DFT results

We ran DFT-r2SCAN on La2ZnGa (space group No. 123) and found that its lanthanum 5d occupation number per atom is 2.4, its centroid of the occupied La 5d PDOS (EF = 0) is -1.63 eV, its lanthanum 4f occupation number per atom is 0.2, its centroid of the occupied La 4f PDOS (EF = 0) is -0.89 eV, its zinc 3d occupation number per atom is 9.9 and its centroid of the occupied Zn 3d PDOS (EF = 0) is -7.17 eV. We ran r2SCAN+rVV10 on C19H17NS (space group No. 2) and found that its sulfur 3p occupation number per atom is 4.2 and its sulfur 3p band centre (filled states only, valence band top at zero) is -1.97 eV. We ran DFT-r2SCAN on ordered Hf0.5Ti0.5Nb7 (space group No. 65) and found that its hafnium 5d occupation number per atom is 3.0, its centroid of the occupied Hf 5d PDOS (EF = 0) is -1.59 eV, its titanium 3d occupation number per atom is 2.7, its centroid of the occupied Ti 3d PDOS (EF = 0) is -1.17 eV, its niobium 4d occupation number per atom is 4.3 and its centroid of the occupied Nb 4d PDOS (EF = 0) is -1.63 eV. We ran DFT-r2SCAN on La4CoPt (space group No. 15) and found that its lanthanum 5d occupation number per atom is 2.2, its centroid of the occupied La 5d PDOS (EF = 0) is -1.77 eV, its lanthanum 4f occupation number per atom is 0.2, its centroid of the occupied La 4f PDOS (EF = 0) is -1.79 eV, its cobalt 3d occupation number per atom is 7.9 and its centroid of the occupied Co 3d PDOS (EF = 0) is -1.88 eV.